Simulation summary

With r2SCAN+rVV10, we obtain for LiSrScBr6 in P-31c a m*<sub>DOS</sub> (electrons) of 16 m_0, an effective density of states in the conduction band at room temperature of 1.6e+21 cm^-3, an energy separation between the two lowest conduction bands of 0.00 eV, a hole effective mass m<sub>p</sub>* of 3.1 m_0, a DOS effective mass m*<sub>DOS</sub> (holes) of 8.7 m_0 and a N<sub>v</sub> at room temperature of 6.4e+20 cm^-3.

With r2SCAN+rVV10, we obtain for CsGeICl<sub>2</sub> in Cm, monoclinic a m*<sub>DOS</sub> (electrons) of 0.48 m_0, an effective density of states in the conduction band at room temperature of 8.3e+18 cm^-3, an energy separation between the two lowest conduction bands of 0.75 eV, a hole effective mass m<sub>p</sub>* of 0.14 m_0, a DOS effective mass m*<sub>DOS</sub> (holes) of 0.21 m_0 and a N<sub>v</sub> at room temperature of 2.4e+18 cm^-3.

Calculations on Sr4Fe3ReO12 in Im-3m with r2SCAN+U yield a m*<sub>DOS</sub> (electrons) of 11 m_0, an effective density of states in the conduction band at room temperature of 8.6e+20 cm^-3, an energy difference from the first conduction band to the next with the same spin of 0.00 eV, a hole effective mass m<sub>p</sub>* of 0.72 m_0, a DOS effective mass m*<sub>DOS</sub> (holes) of 2.5 m_0 and a N<sub>v</sub> at room temperature of 1e+20 cm^-3.

With r2SCAN+rVV10, we obtain for KErSnI6 in P312 a m*<sub>DOS</sub> (electrons) of 3.8 m_0, an effective density of states in the conduction band at room temperature of 1.9e+20 cm^-3, an energy separation between the two lowest conduction bands of 0.09 eV, a hole effective mass m<sub>p</sub>* of 3.3 m_0, a DOS effective mass m*<sub>DOS</sub> (holes) of 8.0 m_0 and a N<sub>v</sub> at room temperature of 5.7e+20 cm^-3.

Calculations on Tl3CuMn2Cl8 in P-3m1 with r2SCAN+U+rVV10 yield a m*<sub>DOS</sub> (electrons) of 3.2 m_0, an effective density of states in the conduction band at room temperature of 1.4e+20 cm^-3, an energy difference from the first conduction band to the next with the same spin of 0.03 eV, a hole effective mass m<sub>p</sub>* of 8.0 m_0, a DOS effective mass m*<sub>DOS</sub> (holes) of 8.7 m_0 and a N<sub>v</sub> at room temperature of 6.4e+20 cm^-3.

Calculations on Cs<sub>2</sub>H<sub>2</sub>F in C2/m, monoclinic with r2SCAN+rVV10 yield a m*<sub>DOS</sub> (electrons) of 0.60 m_0, an effective density of states in the conduction band at room temperature of 1.2e+19 cm^-3, an energy separation between the two lowest conduction bands of 1.23 eV, a hole effective mass m<sub>p</sub>* of 3.4 m_0, a DOS effective mass m*<sub>DOS</sub> (holes) of 5.6 m_0 and a N<sub>v</sub> at room temperature of 3.3e+20 cm^-3.

With r2SCAN+rVV10, we obtain for C<sub>7</sub>H<sub>6</sub>BNO<sub>3</sub> in P2<sub>1</sub>/c, monoclinic a m*<sub>DOS</sub> (electrons) of 8.9 m_0, an effective density of states in the conduction band at room temperature of 6.7e+20 cm^-3, an energy separation between the two lowest conduction bands of 0.00 eV, a hole effective mass m<sub>p</sub>* of 25 m_0, a DOS effective mass m*<sub>DOS</sub> (holes) of 19 m_0 and a N<sub>v</sub> at room temperature of 2.1e+21 cm^-3.

With r2SCAN+rVV10, we obtain for Sr<sub>2</sub>CaAsN in P4/mmm, tetragonal a m*<sub>DOS</sub> (electrons) of 0.22 m_0, an effective density of states in the conduction band at room temperature of 2.7e+18 cm^-3, an energy separation between the two lowest conduction bands of 0.27 eV, a hole effective mass m<sub>p</sub>* of 0.43 m_0, a DOS effective mass m*<sub>DOS</sub> (holes) of 0.65 m_0 and a N<sub>v</sub> at room temperature of 1.3e+19 cm^-3.

Calculations on Gd<sub>2</sub>RuO<sub>6</sub> in C2/c, monoclinic with r2SCAN yield a m*<sub>DOS</sub> (electrons) of 9.2 m_0, an effective density of states in the conduction band at room temperature of 7e+20 cm^-3, an energy difference from the first conduction band to the next with the same spin of 0.02 eV, a hole effective mass m<sub>p</sub>* of 37 m_0, a DOS effective mass m*<sub>DOS</sub> (holes) of 13 m_0 and a N<sub>v</sub> at room temperature of 1.2e+21 cm^-3.

With r2SCAN, we obtain for stannite-type Cu<sub>2</sub>FeGeSe<sub>4</sub> a m*<sub>DOS</sub> (electrons) of 3.5 m_0, an effective density of states in the conduction band at room temperature of 1.6e+20 cm^-3, an energy difference from the first conduction band to the next with the same spin of 0.22 eV, a hole effective mass m<sub>p</sub>* of 1.2 m_0, a DOS effective mass m*<sub>DOS</sub> (holes) of 1.4 m_0 and a N<sub>v</sub> at room temperature of 4.2e+19 cm^-3.

With r2SCAN, we obtain for zinc metatitanate in P-1, triclinic a m*<sub>DOS</sub> (electrons) of 5.5 m_0, an effective density of states in the conduction band at room temperature of 3.3e+20 cm^-3, an energy separation between the two lowest conduction bands of 0.48 eV, a hole effective mass m<sub>p</sub>* of 3.9 m_0, a DOS effective mass m*<sub>DOS</sub> (holes) of 8.5 m_0 and a N<sub>v</sub> at room temperature of 6.2e+20 cm^-3.

With r2SCAN, we obtain for AuTiS<sub>2</sub> in P6<sub>3</sub>/mmc, hexagonal a m*<sub>DOS</sub> (electrons) of 5.1 m_0, an effective density of states in the conduction band at room temperature of 2.9e+20 cm^-3, an energy difference from the first conduction band to the next with the same spin of 0.66 eV, a hole effective mass m<sub>p</sub>* of 0.71 m_0, a DOS effective mass m*<sub>DOS</sub> (holes) of 1.7 m_0 and a N<sub>v</sub> at room temperature of 5.4e+19 cm^-3.

With r2SCAN+rVV10, we obtain for C<sub>10</sub>H<sub>13</sub>Br<sub>2</sub>N in Fdd2, orthorhombic a m*<sub>DOS</sub> (electrons) of 9.1 m_0, an effective density of states in the conduction band at room temperature of 6.9e+20 cm^-3, an energy separation between the two lowest conduction bands of 0.00 eV, a hole effective mass m<sub>p</sub>* of 3.8 m_0, a DOS effective mass m*<sub>DOS</sub> (holes) of 3.2 m_0 and a N<sub>v</sub> at room temperature of 1.4e+20 cm^-3.

With r2SCAN, we obtain for CsCN5 in P21/c a m*<sub>DOS</sub> (electrons) of 16 m_0, an effective density of states in the conduction band at room temperature of 1.5e+21 cm^-3, an energy separation between the two lowest conduction bands of 0.00 eV, a DOS effective mass m*<sub>DOS</sub> (holes) of 32 m_0, a N<sub>v</sub> at room temperature of 4.6e+21 cm^-3 and a ΔE(VB1–VB2) of 0.00 eV.

With r2SCAN, we obtain for ZnAl<sub>2</sub>Se<sub>2</sub>S<sub>2</sub> in C2, monoclinic a m*<sub>DOS</sub> (electrons) of 0.32 m_0, an effective density of states in the conduction band at room temperature of 4.5e+18 cm^-3, an energy separation between the two lowest conduction bands of 0.22 eV, a hole effective mass m<sub>p</sub>* of 1.1 m_0, a DOS effective mass m*<sub>DOS</sub> (holes) of 2.4 m_0 and a N<sub>v</sub> at room temperature of 9.1e+19 cm^-3.

Calculations on CsNaV<sub>2</sub>Cl<sub>8</sub> in R-3, rhombohedral with r2SCAN+U+rVV10 yield a m*<sub>DOS</sub> (electrons) of 10 m_0, an effective density of states in the conduction band at room temperature of 8.5e+20 cm^-3, an energy difference from the first conduction band to the next with the same spin of 0.00 eV, a ΔE from CBM to opposite-spin CBM of 0.87 eV, a hole effective mass m<sub>p</sub>* of 14 m_0 and a DOS effective mass m*<sub>DOS</sub> (holes) of 11 m_0.

Calculations on the lithium terbium erbium selenide Li₃Tb₂ErSe₆ in C2/m, no. 12 with r2SCAN yield a m*<sub>DOS</sub> (electrons) of 1.1 m_0, an effective density of states in the conduction band at room temperature of 3.1e+19 cm^-3, an energy separation between the two lowest conduction bands of 0.56 eV, a hole effective mass m<sub>p</sub>* of 0.77 m_0, a DOS effective mass m*<sub>DOS</sub> (holes) of 2.1 m_0 and a N<sub>v</sub> at room temperature of 7.8e+19 cm^-3.

Calculations on Sr<sub>3</sub>O<sub>2</sub>(AsO<sub>4</sub>) in Cmc2<sub>1</sub>, orthorhombic with r2SCAN yield a m*<sub>DOS</sub> (electrons) of 10 m_0, an effective density of states in the conduction band at room temperature of 8.2e+20 cm^-3, an energy difference from the first conduction band to the next with the same spin of 0.00 eV, a hole effective mass m<sub>p</sub>* of 38 m_0, a DOS effective mass m*<sub>DOS</sub> (holes) of 17 m_0 and a N<sub>v</sub> at room temperature of 1.7e+21 cm^-3.

With r2SCAN+rVV10, we obtain for CsKGa<sub>2</sub>Cl<sub>8</sub> in R-3, rhombohedral a m*<sub>DOS</sub> (electrons) of 0.60 m_0, an effective density of states in the conduction band at room temperature of 1.2e+19 cm^-3, an energy separation between the two lowest conduction bands of 0.59 eV, a hole effective mass m<sub>p</sub>* of 12 m_0, a DOS effective mass m*<sub>DOS</sub> (holes) of 13 m_0 and a N<sub>v</sub> at room temperature of 1.1e+21 cm^-3.

With r2SCAN+rVV10, we obtain for Ag<sub>2</sub>TcCl<sub>4</sub>F<sub>2</sub> in C2/m, monoclinic a m*<sub>DOS</sub> (electrons) of 9.1 m_0, an effective density of states in the conduction band at room temperature of 6.9e+20 cm^-3, an energy difference from the first conduction band to the next with the same spin of 0.61 eV, a hole effective mass m<sub>p</sub>* of 4.8 m_0, a DOS effective mass m*<sub>DOS</sub> (holes) of 8.5 m_0 and a N<sub>v</sub> at room temperature of 6.2e+20 cm^-3.

Calculations on ZnCoF<sub>6</sub> in R-3, rhombohedral with r2SCAN+U yield a m*<sub>DOS</sub> (electrons) of 15 m_0, an effective density of states in the conduction band at room temperature of 1.4e+21 cm^-3, an energy difference from the first conduction band to the next with the same spin of 0.20 eV, a hole effective mass m<sub>p</sub>* of 14 m_0, a DOS effective mass m*<sub>DOS</sub> (holes) of 21 m_0 and a N<sub>v</sub> at room temperature of 2.4e+21 cm^-3.

Calculations on Ba3AsOCl in P21/m with r2SCAN+rVV10 yield a m*<sub>DOS</sub> (electrons) of 1.1 m_0, an effective density of states in the conduction band at room temperature of 2.9e+19 cm^-3, an energy separation between the two lowest conduction bands of 0.18 eV, a hole effective mass m<sub>p</sub>* of 2.0 m_0, a DOS effective mass m*<sub>DOS</sub> (holes) of 4.1 m_0 and a N<sub>v</sub> at room temperature of 2.1e+20 cm^-3.

Calculations on Bi<sub>2</sub>NiPtO<sub>6</sub> in R3, rhombohedral with r2SCAN+U yield a m*<sub>DOS</sub> (electrons) of 1.4 m_0, an effective density of states in the conduction band at room temperature of 4.3e+19 cm^-3, an energy difference from the first conduction band to the next with the same spin of 0.57 eV, a hole effective mass m<sub>p</sub>* of 2.6 m_0, a DOS effective mass m*<sub>DOS</sub> (holes) of 5.5 m_0 and a N<sub>v</sub> at room temperature of 3.2e+20 cm^-3.

With r2SCAN, we obtain for CaSn<sub>2</sub>O<sub>5</sub> in P-1, triclinic a m*<sub>DOS</sub> (electrons) of 0.34 m_0, an effective density of states in the conduction band at room temperature of 4.9e+18 cm^-3, an energy separation between the two lowest conduction bands of 2.64 eV, a hole effective mass m<sub>p</sub>* of 4.3 m_0, a DOS effective mass m*<sub>DOS</sub> (holes) of 7.6 m_0 and a N<sub>v</sub> at room temperature of 5.2e+20 cm^-3.